DFT results

[Boltzmann equation in PET-MAD, on a structure that the potential relaxed and DFT didn't, with Se's mass set to 32.1] ordered MgSe0.2S0.8 [I4/mmm], temperature: 300, mass of: Se, mass: 32.1: share of the lattice thermal conductivity that is tunnelling between modes at 300 K by the Boltzmann equation in a learned potential, with one element's mass changed = 7.73 %, share of the heat-carrying phonons' scattering that is by four-phonon collisions at 300 K by the Boltzmann equation in a learned potential, with one element's mass changed = 16.7 %, free path beyond which half of the heat is carried at 300 K by the Boltzmann equation in a learned potential, with one element's mass changed = 28.6 nm, lattice thermal conductivity along a at 300 K by the Boltzmann equation in a learned potential, with one element's mass changed = 9.16 W/(m K), lattice thermal conductivity along b at 300 K by the Boltzmann equation in a learned potential, with one element's mass changed = 9.16 W/(m K), lattice thermal conductivity along c at 300 K by the Boltzmann equation in a learned potential, with one element's mass changed = 7.90 W/(m K)